According to HSE06, Zr(Zn) in zinc telluride (space group F-43m, No. 216) has a FWHM at room temperature of the luminescence from hole capture by a centre of charge 0 of 0.21 eV.

According to r2SCAN+rVV10 with HSE06 band edges, O(S) in rhombohedral boron monosulfide has a FWHM at room temperature of the luminescence from hole capture by a centre of charge -1 of 0.47 eV.

According to r2SCAN with HSE06 band edges, Sn on Hf's site in monoclinic HfO2 (space group P21/c) (remark: further charges may be stable) has a FWHM at room temperature of the luminescence from hole capture by a centre of charge -2 of 0.64 eV.

According to r2SCAN with HSE06 band edges, Sc(Nb) in wolframite-type scandium niobate (remark: further charges may be stable) has an emission bandwidth at room temperature for electron capture by a center of charge -1 of 0.67 eV.

At the r2SCAN with HSE06 band edges level, Va(P) in ordered BeGe0.5Si0.5P2 (space group I-4, No. 82) shows a FWHM at room temperature of the luminescence from hole capture by a centre of charge 0 of 0.23 eV.

At the r2SCAN with HSE06 band edges level, Va(Ba) in BaSm2PtO5 (space group P4/mbm, No. 127) (remark: further charges may be stable) shows an emission bandwidth at room temperature for electron capture by a center of charge -1 of 0.57 eV.

At the r2SCAN with HSE06 band edges level, Sn on Mg's site in MgSn(BO3)2 (space group R-3) (remark: further charges may be stable) shows a FWHM at room temperature of the luminescence from hole capture by a centre of charge 0 of 0.75 eV.

At the HSE06 level, F(O) in α-vanadium pentoxide (on the 4e position, fractional coordinates 0.25, 0.1, 0.49) shows a FWHM at room temperature of the luminescence from hole capture by a centre of charge 0 of 0.70 eV.

At the r2SCAN with HSE06 band edges level, Va(As) in chalcopyrite BeSiAs2 shows an emission bandwidth at room temperature for electron capture by a center of charge +1 of 0.27 eV.

At the r2SCAN+rVV10 with HSE06 band edges level, Va(Er) in elpasolite Cs2NaErCl6 (remark: further charges may be stable) shows an emission bandwidth at room temperature for electron capture by a center of charge -2 of 0.73 eV.

At the r2SCAN with HSE06 band edges level, O on As's site in CuAl3As2Se2 (space group P-4m2) shows a FWHM at room temperature of the luminescence from hole capture by a centre of charge 0 of 0.38 eV.

At the r2SCAN with HSE06 band edges level, Cd(Ag) in KAgO (space group I4/mmm, No. 139) shows a FWHM at room temperature of the luminescence from hole capture by a centre of charge 0 of 0.42 eV.

According to r2SCAN with HSE06 band edges, Va(Ga) in chalcopyrite Ga0.5Al0.5As has a FWHM at room temperature of the luminescence from hole capture by a centre of charge -3 of 0.23 eV.

At the r2SCAN+rVV10 with HSE06 band edges level, Br(Se) in gallium selenide (space group C2/m, No. 12) (atomic position 4i: 0.04, 0, 0.33) shows a FWHM at room temperature of the luminescence from hole capture by a centre of charge -1 of 0.44 eV.

According to HSE06, N(O) in YAP (yttrium orthoaluminate) (Wyckoff position 8d at (0.21, 0.54, 0.71)) (remark: further charges may be stable) has an emission bandwidth at room temperature for electron capture by a center of charge 0 of 0.72 eV.

At the r2SCAN with HSE06 band edges level, P on S's site in MgS (space group F-43m) shows an emission bandwidth at room temperature for electron capture by a center of charge 0 of 0.47 eV.